{"compound": "triclinic CaGe2O5", "method": "r²SCAN", "elastic constant (C11) [GPa]": 238, "elastic constant (C12) [GPa]": 98.7, "elastic constant (C13) [GPa]": 86.4, "elastic constant (C22) [GPa]": 249, "elastic constant (C23) [GPa]": 91.5, "elastic constant (C33) [GPa]": 284}
{"compound": "Cs2TiO8P2", "space_group": "P212121", "method": "r²SCAN", "elastic constant (C11) [GPa]": 66.5, "elastic constant (C12) [GPa]": 18.4, "elastic constant (C13) [GPa]": 16.4, "elastic constant (C22) [GPa]": 54.0, "elastic constant (C23) [GPa]": 23.7, "elastic constant (C33) [GPa]": 34.6}
{"compound": "Fe2Ba4S4I5", "space_group": "I4/m", "method": "r²SCAN+rVV10", "elastic constant (C11) [GPa]": 48.5, "elastic constant (C12) [GPa]": 21.2, "elastic constant (C13) [GPa]": 21.0, "elastic constant (C33) [GPa]": 58.8, "elastic constant (C44) [GPa]": 19.1, "elastic constant (C66) [GPa]": 17.0}
{"compound": "Rh3PtAg3O8", "space_group": "C2/m", "method": "r²SCAN", "elastic constant (C11) [GPa]": 221, "elastic constant (C12) [GPa]": 85.8, "elastic constant (C13) [GPa]": 90.5, "elastic constant (C22) [GPa]": 224, "elastic constant (C23) [GPa]": 90.9, "elastic constant (C33) [GPa]": 256}
{"compound": "InAu5Cu2", "space_group": "I4/mmm", "method": "r²SCAN", "elastic constant (C11) [GPa]": 179, "elastic constant (C12) [GPa]": 115, "elastic constant (C13) [GPa]": 131, "elastic constant (C33) [GPa]": 167, "elastic constant (C44) [GPa]": 38.6, "elastic constant (C66) [GPa]": 19.5}
{"compound": "Zr2Mn2Si2C", "space_group": "C2/m", "method": "r²SCAN", "elastic constant (C46) [GPa]": -2.1}
{"compound": "δ-zinc dicyanoaurate(I)", "space_group": "C2/c", "method": "r²SCAN", "elastic constant (C11) [GPa]": 17.5, "elastic constant (C12) [GPa]": 9.9, "elastic constant (C13) [GPa]": 31.6, "elastic constant (C22) [GPa]": 21.4, "elastic constant (C23) [GPa]": 44.0, "elastic constant (C33) [GPa]": 122}
{"compound": "Zn2Cr5(PO4)6", "space_group": "P-1", "method": "r²SCAN+U", "elastic constant (C11) [GPa]": 327, "elastic constant (C12) [GPa]": 90.5, "elastic constant (C13) [GPa]": 77.7, "elastic constant (C22) [GPa]": 231, "elastic constant (C23) [GPa]": 114, "elastic constant (C33) [GPa]": 211}
{"compound": "aluminium oxide", "space_group": "C2/c", "method": "r²SCAN", "elastic constant (C46) [GPa]": 10.0}
{"compound": "ZrHfCa2Sb4", "space_group": "P2/m", "method": "r²SCAN+rVV10", "elastic constant (C46) [GPa]": 21.2}
{"compound": "C10H14N4O4S", "space_group": "Fdd2", "method": "r²SCAN+rVV10", "elastic constant (C44) [GPa]": 9.1, "elastic constant (C55) [GPa]": 9.2, "elastic constant (C66) [GPa]": 7.5}
{"compound": "cerium nickel borocarbide", "space_group": "I4/mmm", "method": "r²SCAN", "elastic constant (C11) [GPa]": 266, "elastic constant (C12) [GPa]": 111, "elastic constant (C13) [GPa]": 160, "elastic constant (C33) [GPa]": 239, "elastic constant (C44) [GPa]": 68.0, "elastic constant (C66) [GPa]": 117}
{"compound": "Ga2Ni4La2Sr", "space_group": "C2/m", "method": "r²SCAN", "elastic constant (C11) [GPa]": 102, "elastic constant (C12) [GPa]": 54.5, "elastic constant (C13) [GPa]": 55.6, "elastic constant (C22) [GPa]": 137, "elastic constant (C23) [GPa]": 63.6, "elastic constant (C33) [GPa]": 120}
{"compound": "C14H18N2Ni2O14", "space_group": "P-1", "method": "r²SCAN+U+rVV10", "elastic constant (C24) [GPa]": -14.7, "elastic constant (C25) [GPa]": -9.3, "elastic constant (C26) [GPa]": 8.6, "elastic constant (C34) [GPa]": -11.7, "elastic constant (C35) [GPa]": -10.0, "elastic constant (C36) [GPa]": 5.8}
{"compound": "C6H20I4N2O2Pb", "space_group": "P21/c", "method": "r²SCAN+rVV10", "elastic constant (C44) [GPa]": 8.1, "elastic constant (C55) [GPa]": 6.9, "elastic constant (C66) [GPa]": 6.9, "elastic constant (C15) [GPa]": 0.0, "elastic constant (C25) [GPa]": -0.2, "elastic constant (C35) [GPa]": -3.8}
{"compound": "Ca3Sr7", "space_group": "C2/m", "method": "r²SCAN", "elastic constant (C11) [GPa]": 21.3, "elastic constant (C12) [GPa]": 12.3, "elastic constant (C13) [GPa]": 9.0, "elastic constant (C22) [GPa]": 17.2, "elastic constant (C23) [GPa]": 11.9, "elastic constant (C33) [GPa]": 21.1}
{"compound": "La4Ga2Sn5", "space_group": "P2/m", "method": "r²SCAN", "elastic constant (C11) [GPa]": 114, "elastic constant (C12) [GPa]": 39.8, "elastic constant (C13) [GPa]": 33.5, "elastic constant (C22) [GPa]": 98.9, "elastic constant (C23) [GPa]": 36.6, "elastic constant (C33) [GPa]": 118}
{"compound": "Ag2BiO3", "space_group": "Pnn2", "method": "r²SCAN", "elastic constant (C11) [GPa]": 136, "elastic constant (C12) [GPa]": 105, "elastic constant (C13) [GPa]": 85.8, "elastic constant (C22) [GPa]": 179, "elastic constant (C23) [GPa]": 98.2, "elastic constant (C33) [GPa]": 116}
{"compound": "Ga2Ag4Cu", "space_group": "Cmmm", "method": "r²SCAN", "elastic constant (C44) [GPa]": 48.7, "elastic constant (C55) [GPa]": 16.6, "elastic constant (C66) [GPa]": 50.8}
{"compound": "orthorhombic SiP2", "space_group": "Pbam", "method": "r²SCAN+rVV10", "elastic constant (C44) [GPa]": 4.6, "elastic constant (C55) [GPa]": 44.2, "elastic constant (C66) [GPa]": 11.0}
{"compound": "W3V5O20", "space_group": "P1", "method": "r²SCAN+U", "elastic constant (C24) [GPa]": 0.5, "elastic constant (C25) [GPa]": 9.5, "elastic constant (C26) [GPa]": -0.6, "elastic constant (C34) [GPa]": -0.3, "elastic constant (C35) [GPa]": -3.5, "elastic constant (C36) [GPa]": -0.7}
{"compound": "C15H26O3S", "space_group": "P1", "method": "r²SCAN+rVV10", "elastic constant (C11) [GPa]": 20.4, "elastic constant (C12) [GPa]": 7.5, "elastic constant (C13) [GPa]": 7.1, "elastic constant (C22) [GPa]": 20.6, "elastic constant (C23) [GPa]": 6.5, "elastic constant (C33) [GPa]": 26.6}
{"compound": "AgOF", "space_group": "P-1", "method": "r²SCAN", "elastic constant (C24) [GPa]": 3.0, "elastic constant (C25) [GPa]": 3.1, "elastic constant (C26) [GPa]": -1.6, "elastic constant (C34) [GPa]": 7.9, "elastic constant (C35) [GPa]": 4.6, "elastic constant (C36) [GPa]": -0.3}
{"compound": "CH2N4O", "space_group": "P41212", "method": "r²SCAN+rVV10", "elastic constant (C11) [GPa]": 15.6, "elastic constant (C12) [GPa]": 13.2, "elastic constant (C13) [GPa]": 13.1, "elastic constant (C33) [GPa]": 27.5, "elastic constant (C44) [GPa]": 8.8, "elastic constant (C66) [GPa]": 24.0}
{"compound": "C10H5FN2", "space_group": "P-1", "method": "r²SCAN+rVV10", "elastic constant (C11) [GPa]": 23.8, "elastic constant (C12) [GPa]": 7.1, "elastic constant (C13) [GPa]": 12.3, "elastic constant (C22) [GPa]": 16.4, "elastic constant (C23) [GPa]": 9.7, "elastic constant (C33) [GPa]": 32.4}
{"compound": "GdSI", "space_group": "Pmmn", "method": "r²SCAN+rVV10", "elastic constant (C11) [GPa]": 60.8, "elastic constant (C12) [GPa]": 18.4, "elastic constant (C13) [GPa]": 9.1, "elastic constant (C22) [GPa]": 85.6, "elastic constant (C23) [GPa]": 13.7, "elastic constant (C33) [GPa]": 15.2}
{"compound": "Mn2Co", "space_group": "Imma", "method": "r²SCAN", "elastic constant (C11) [GPa]": 163, "elastic constant (C12) [GPa]": 88.9, "elastic constant (C13) [GPa]": 101, "elastic constant (C22) [GPa]": 260, "elastic constant (C23) [GPa]": 32.5, "elastic constant (C33) [GPa]": 247}
{"compound": "VTiInF6", "space_group": "C2/c", "method": "r²SCAN+U", "elastic constant (C11) [GPa]": 63.6, "elastic constant (C12) [GPa]": 40.1, "elastic constant (C13) [GPa]": 25.5, "elastic constant (C22) [GPa]": 69.8, "elastic constant (C23) [GPa]": 27.0, "elastic constant (C33) [GPa]": 34.1}
{"compound": "SrFe2P4O14", "space_group": "P-1", "method": "r²SCAN+U", "elastic constant (C24) [GPa]": 10.0, "elastic constant (C25) [GPa]": -19.6, "elastic constant (C26) [GPa]": 8.0, "elastic constant (C34) [GPa]": -14.4, "elastic constant (C35) [GPa]": -5.0, "elastic constant (C36) [GPa]": 18.5}
{"compound": "Zn4OF6", "space_group": "P63mc", "method": "r²SCAN", "elastic constant (C11) [GPa]": 182, "elastic constant (C12) [GPa]": 122, "elastic constant (C13) [GPa]": 93.7, "elastic constant (C33) [GPa]": 204, "elastic constant (C44) [GPa]": 30.9}
{"compound": "TaCuSrS4", "space_group": "P21/m", "method": "r²SCAN+rVV10", "elastic constant (C44) [GPa]": 7.0, "elastic constant (C55) [GPa]": 26.2, "elastic constant (C66) [GPa]": 2.3, "elastic constant (C15) [GPa]": -0.7, "elastic constant (C25) [GPa]": -5.3, "elastic constant (C35) [GPa]": 15.3}
{"compound": "CaCoSnO4", "space_group": "Imma", "method": "r²SCAN+U", "elastic constant (C11) [GPa]": 188, "elastic constant (C12) [GPa]": 71.7, "elastic constant (C13) [GPa]": 130, "elastic constant (C22) [GPa]": 241, "elastic constant (C23) [GPa]": 118, "elastic constant (C33) [GPa]": 164}